DFT results

- orthorhombic Ba2ZnO3 (Immm), -1% axial strain in the [100] direction: PBEsol+D3(BJ) electron band mass 0.54 m0
- Ti7VN8 (Fm-3m): DFT (r2SCAN) (remark: metallic, and in good metals electrons carry most of the heat) ratio of bulk modulus to shear modulus 1.44, speed of longitudinal sound waves 10.1 km s⁻¹, speed of sound (transverse waves) 6.06 km s⁻¹, average sound velocity 6.70 km s⁻¹, ΘD 944 K, κ_min 2.8 W/m-K
- orthorhombic Sr5Si2As6 (Pbam): r2SCAN+rVV10 energy above the convex hull 49 meV atom⁻¹, cohesion energy 3.96 eV per atom, ρ 4.51 g/cm^3
- orthorhombic SrPtZn2 (Pnma): DFT (r2SCAN) imaginary part of the dielectric constant due to interband transitions at 3 eV 11, imaginary part of the dielectric constant due to interband transitions at 5 eV 4.9
- rhombohedral BaCa6O(PO4)4 (R-3m): DFT (r2SCAN) Fröhlich α (electrons) 3.43, electron polaron stabilization energy 191 meV, electron polaron effective mass 1.3 m0, mean longitudinal optical phonon energy 53 meV
- hexagonal Mg4Ru2GeSi (P-6m2): DFT (r2SCAN) imaginary part of the dielectric constant due to interband transitions at 0.5 eV 21, imaginary part of the dielectric constant due to interband transitions at 0.75 eV 11, imaginary part of the dielectric constant due to interband transitions at 1 eV 13, imaginary part of the dielectric constant due to interband transitions at 1.25 eV 20, imaginary part of the dielectric constant due to interband transitions at 1.5 eV 17, imaginary part of the dielectric constant due to interband transitions at 2 eV 9.9
- AlSCl (P3m1): DD-RSH-CAM computed E_gap 6.2 eV
- tetragonal CoSi2 (I4/mcm), 4.5 GPa: GFN1-xTB (tight binding) lowest zone-centre optic mode frequency (negative when imaginary) 86.45 cm⁻¹
- tetragonal Mg2RhPt (P4/mmm): DFT (r2SCAN) average Bader charge of Mg 1.61 e, average Bader charge of Rh -1.41 e, average Bader charge of Pt -1.81 e
- monoclinic AgBO2 (Cc), holes: HSE06 + spin-orbit coupling Seebeck coefficient at 600 K and a carrier concentration of 1e+18 cm⁻³ 653 μV/K, Seebeck coefficient at 600 K and a carrier concentration of 1e+19 cm⁻³ 455 μV/K, Seebeck coefficient at 600 K and a carrier concentration of 1e+20 cm⁻³ 259 μV/K, Seebeck coefficient at 600 K and a carrier concentration of 1e+21 cm⁻³ 82 μV/K
- monoclinic Sc4TeSe5 (C2): HSE03 E_onset (α = 10 μm⁻¹) 2.027 eV, reflectivity at 589 nm 38.80 %, RI at 589 nm 4.189, k at 589 nm 0.673, RI at 193 nm 1.619, k at 193 nm 1.891
- tetragonal MnAg2Au (I4/mmm): DFT (r2SCAN) Mn-3d N(EF) per eV per Mn atom 0.29, Ag-4d N(EF) per eV per Ag atom 0.040, Au-5d N(EF) per eV per Au atom 0.050
- monoclinic C5FeO5 (C2/c), 6 GPa: optB86b-vdW electron band mass 3.89 m0
- Ti4Mo3Zn (Pmmm): DFT (r2SCAN) imaginary part of the dielectric constant due to interband transitions at 3 eV 18, imaginary part of the dielectric constant due to interband transitions at 5 eV 11
- monoclinic Tl2Sn2S3 (C2/c): r2SCAN+rVV10 volume per atom 27 A^3/atom
- orthorhombic RbKAgAs (Ama2): r2SCAN+rVV10 electron band mass 0.43 m0
- Pmmn Ag3Sn(001) on a P21/c Co2Al9(001) substrate: r2SCAN+rVV10 work of separation per unit area 1.93 J m⁻², shortest interatomic distance across the interface 2.51 Å, work function of Ag3Sn minus that of Co2Al9 -0.00593 eV
- cubic Cs2LiLaAt6 (Fm-3m): r2SCAN+rVV10 shifted to the HSE06 gap photon energy hν at the 10 per micron onset of direct absorption 3.98 eV, absorption coefficient at 589 nm from direct transitions 0.00 per μm, limiting efficiency of a 0.5-micrometre-thick solar cell based on the direct absorption spectrum 0.7 %
- monoclinic Sb4O5Cl2 (P21/c), holes: HSE06 + spin-orbit coupling (PF/τ)_max (300 K, abs(S) ≥ 100 μV/K) 3.1 ×10¹⁰ W/(m K² s)
- tetragonal CaCd2F6 (P42/mnm): DFT (r2SCAN) volume per atom 15 A^3/atom
- monoclinic AlSe2 (C2/m): r2SCAN+rVV10 electron band mass 0.33 m0
- substitutional C on the As site at the Ag(110)/GaAs(110) interface, 2.2 × 10¹⁴ atoms per square centimeter: DFT (r2SCAN) (remark: a lone dopant may differ; an idealized interface; this method failed its lab check on Si and Ge) change in n-type Schottky barrier height (doped − undoped) 0.19 eV
- monoclinic C6H14N4O6 (P21/c), +1.5% (100) biaxial strain: r2SCANh computed E_gap 4.4 eV
- hexagonal BaGaGe (P63/mmc): DFT (r2SCAN) DOS at the Fermi level 0.45 per eV per atom